First-principles data

## rock-salt magnesium monosulfide, P_S defect
r2SCAN with HSE06 band edges results
(+1/+3) CTL above the VBM: 0.71 eV
(+1/+3) CTL below the CBM: 3.09 eV
(0/+1) CTL above the VBM: 0.74 eV
(0/+1) CTL below the CBM: 3.07 eV
(-1/0) CTL above the VBM: 1.37 eV
(-1/0) CTL below the CBM: 2.44 eV